First-principles data

We ran WC on TiFeIr₆ (space group P-6m2, hexagonal) (remark: not the ground state) and found that its net moment is 2.08 μB/formula unit.